First-principles data

DFT (r2SCAN) gives orthorhombic PbTcO3 (space group No. 20) a magnetic moment of 0.00 μB per formula unit.

DFT (r2SCAN) gives orthorhombic strontium digallide (space group No. 74) a magnetic moment of 0.00 μB per formula unit.

DFT (r2SCAN) predicts that tetragonal Mg9Cu4 (space group No. 139) has a magnetic moment of 0.00 μB per formula unit.

rev-vdW-DF2 predicts that spinel CdFe2O4 (space group Fd-3m) (remark: in its own antiferromagnetic order) has a magnetic moment of 0.00 μB per formula unit.

DFT (r2SCAN) gives trigonal KSrCaNF2 (space group No. 164) a magnetic moment of 0.00 μB per formula unit.

DFT-PBEsol gives tetragonal Ta4Re3C4 (space group No. 139) a magnetic moment of 0.00 μB per formula unit.

hybrid DFT (HSE06) gives orthorhombic Be5Si2N6 (space group No. 51) a magnetic moment of 0.00 μB per formula unit.

r²SCAN+rVV10 predicts that PtO(NO3)2 (space group P21) has a magnetic moment of 0.00 μB per formula unit.

DFT (r2SCAN) gives cubic rhodium dioxide (space group No. 205) a magnetic moment of 0.79 μB per formula unit.

rev-vdW-DF2 gives Li2ThSe3 (space group C2/m) a magnetic moment of 0.00 μB per formula unit.

PBE0 predicts that cubic HoOH (space group No. 216) (remark: other calculations of this phase find no net moment) has a magnetic moment of 4.00 μB per formula unit.

DFT-PBE gives monoclinic Fe3NiC4 (space group No. 8) (remark: another spin order may be lower) a magnetic moment of 5.7 μB per formula unit.